Simulation summary

Calculations on SbSe2 (Cmcm, No. 63) with HSE06 hybrid DFT yield a computed band gap with spin-orbit coupling of 0.00 eV. Calculations on a random alloy of Ge1.111Si1.889N4 (P63/m) with HSE06 hybrid DFT yield a computed band gap with spin-orbit coupling of 5.16 eV and a computed least direct gap of 5.27 eV. Calculations on 1T-Ta2CS2 with HSE06 hybrid DFT yield a computed band gap with spin-orbit coupling of 0.00 eV. With r2SCAN meta-GGA, we obtain for the In-Ga-Bi compound In8Ga2Bi (C2/m, No. 12) a computed band gap with spin-orbit coupling of 0.00 eV. With r2SCAN meta-GGA, we obtain for TaVMn2Ir2Al2 (P-4m2, No. 115) a computed band gap with spin-orbit coupling of 0.00 eV. With HSE06 hybrid DFT, we obtain for CsBiN (C2/m) a computed band gap with spin-orbit coupling of 0.00 eV. With r2SCAN meta-GGA, we obtain for Hf2Co2Ir2InAl (P-4m2, No. 115) a computed band gap with spin-orbit coupling of 0.00 eV. Calculations on barium zinc bismuth fluoride (BaZnBiF) (P4/nmm, No. 129) with HSE06 hybrid DFT yield a computed band gap with spin-orbit coupling of 0.00 eV. With HSE06 hybrid DFT, we obtain for strontium yttrium tin oxide (Sr2Y2Sn2O) (I4/mmm, No. 139) a computed band gap with spin-orbit coupling of 0.00 eV. Calculations on the Sr-Pd-Sn compound Sr3Pd2Sn7 (Cmmm, No. 65) with r2SCAN meta-GGA yield a computed band gap with spin-orbit coupling of 0.00 eV. With r²SCAN+rVV10, we obtain for Y6GaTe3S2 (C2/m, No. 12) a computed band gap with spin-orbit coupling of 0.00 eV. With HSE06 (with r²SCAN's spin-orbit coupling added), we obtain for Ba7Hf4O13(O2)2 (C2/c, No. 15) (gap: HSE06, wavelength: 589, thickness: 500) a computed band gap with spin-orbit coupling of 4.78 eV and a computed excess of the least direct gap over the band gap with spin-orbit coupling of 0.34 eV.